With r²SCAN+rVV10, we obtain for ZrOTe in No. 129 a mass-specific isochoric heat capacity at 298 K of 0.275 J/g·K.
With r2SCAN meta-GGA, we obtain for ScGdS3 in No. 62 a mass-specific isochoric heat capacity at 298 K of 0.382 J/g·K.
Calculations on SnZnAsP in No. 9 with r2SCAN meta-GGA yield a mass-specific isochoric heat capacity at 298 K of 0.317 J/g·K.
Calculations on MoO3 in P63/m with r2SCAN meta-GGA yield a mass-specific isochoric heat capacity at 298 K of 0.499 J/g·K.
With r²SCAN+U+rVV10, we obtain for Ti2CsCl7 in No. 11 a mass-specific isochoric heat capacity at 298 K of 0.485 J/g·K.
With r2SCAN meta-GGA, we obtain for ZnCu2SiSeS3 in No. 8 a mass-specific isochoric heat capacity at 298 K of 0.449 J/g·K.
Calculations on Mg7Ba6F26 in No. 71 with r2SCAN meta-GGA yield a mass-specific isochoric heat capacity at 298 K of 0.561 J/g·K.